HfFe6Sn6 (space group P6/mmm) by r2SCAN with spin–orbit coupling -> MAE/V -3.09 MJ/m³, MAE -0.71 meV per magnetic atom
AlB2-type erbium disilicide by r²SCAN -> reflectance (λ = 450 nm) 64 %, reflectance (λ = 550 nm) 69 %, reflectance (λ = 633 nm) 71 %, reflectance (λ = 650 nm) 71 %